Simulation summary

Lu<sub>4</sub>B<sub>3</sub>C<sub>4</sub> [P-1]; r²SCAN; interband ε<sub>2</sub> at 3 eV: 8.5; interband ε<sub>2</sub> at 5 eV: 6.0